NbRuSb half-Heusler / PET-OMAD-S (machine-learned potential) / unit-cell volume 229.5 Å³ / number of atoms in the cell 12 / volume per atom 19.13 Å³
ThCr2Si2-type SrCo2Si2 / DFT-r2SCAN / cell volume V (10 atoms) 165.2 Å³ / volume per atom 16.52 Å³
Cu5Ge [#155] / DFT-HSE06 / cell volume V (hexagonal axes, Z = 3) 223.6 Å³ / volume per atom 12.42 Å³
Pb3Si11 [#119] / DFT-PBEsol / volume of the conventional unit cell 657.6 Å³ / number of atoms in the cell 28
HfMoTi2O8 [#89] / MACE-MPA-0 (machine-learned potential) / cell volume 127.3 Å³ / number of atoms in the cell 12 / volume per atom 10.61 Å³
As2S3 [R-3m] / r2SCAN+rVV10 / cell volume V (hexagonal axes, 15 atoms) 305.4 Å³
germanium ditelluride [#136] / PET-OMAD-S (machine-learned potential) / volume of the unit cell (6 atoms) 179.1 Å³
Fe2PBr [#166] / revTPSS / volume of the unit cell (hexagonal axes) 175.4 Å³ / number of formula units Z 3
Th2In [#140] / DFT-r2SCAN / unit cell volume (Z = 4) 370.1 Å³
BeCd3SeTe3 [#38] / DFT-PBEsol / conventional cell volume 470.8 Å³ / number of atoms in the cell 16
Ba3Pd3Al2 [#189] / vdW-DF3-opt2 / unit cell volume (8 atoms) 233.0 Å³
WPt8Cu [#139] / DFT-r2SCAN / unit-cell volume (40 atoms) 598.4 Å³
La4Sb2TeS [#74] / r2SCAN+rVV10 / volume of the unit cell 1029 Å³ / number of formula units Z 4
RbKCsTiOF5 [#44] / DFT-r2SCAN / unit cell volume (Z = 2) 421.2 Å³ / volume per atom 21.06 Å³
Y5Zn2Bi [#140] / DFT-r2SCAN / cell volume V 859.2 Å³ / number of formula units Z 4
TlAgCdS2 [#13] / DFT-r2SCAN / conventional cell volume 261.6 Å³ / number of formula units Z 2
YPd2Ga [#62] / DFT-PBE / volume of the unit cell 297.6 Å³ / number of formula units Z 4 / volume per atom 18.60 Å³
Na3CrN3 [#36] / DFT-r2SCAN / cell volume 383.6 Å³ / number of formula units Z 4
Ba2CaSeO6 [#225] / MS2 / cell volume V (Z = 4) 554.0 Å³ / volume per atom 13.85 Å³
CaYSi2 [Amm2] / r2SCAN+rVV10 / cell volume (Z = 2) 178.4 Å³
Ni2IrSi [P4/mmm] / DFT-r2SCAN / unit cell volume 46.64 Å³ / number of atoms in the cell 4
LaNiO2 [#123] / DFT-r2SCAN (remark: doubtful) / unit cell volume (4 atoms) 52.49 Å³
TaNbN2 [#187] / DFT (LDA) / volume of the conventional unit cell 41.86 Å³ / number of formula units Z 1
MgPd2Ga [P4/mmm] / DFT-PBEsol / cell volume V (4 atoms) 59.69 Å³ / volume per atom 14.92 Å³